DFT results

DFT (r2SCAN) gives KAgO2 (No. 47) (-2% equibiaxial strain in (001)) a me* of 0.75 m0.